Calculated properties

According to r2SCAN, Nb10Sr3Ba2O30 [P1] has a valence-band separation Ev1 − Ev2 of 0.07 eV.

At the r2SCAN level, TlCu2TaS4 [Ama2] shows a valence-band separation Ev1 − Ev2 of 0.02 eV.